Simulation summary

compound & space group & theory & result & observed \\
\hline
AgAsSe$_{2}$ & R$\bar{3}$m, #166 & DFT (r2SCAN) & ΔE$_{f}$ -0.08 eV atom⁻¹ & AgAsSe2 (phase not stated): formation enthalpy -54.4 kJ/mol (298 K, EMF) \\
GaNaRb$_{2}$As$_{2}$ & Ibam, #72 & r2SCAN+rVV10 & V$_{zz}$(Rb) -3.31 ×10²¹ V/m²; Rb quadrupolar asymmetry parameter η$_{Q}$ 0.09; Rb quadrupolar coupling constant C$_{Q}$ (absolute value) 10.7 MHz; highest-frequency Rb NQR line 5.34 MHz; V$_{zz}$(Na) 1.17 ×10²¹ V/m²; Na quadrupolar asymmetry parameter η$_{Q}$ 0.22 & - \\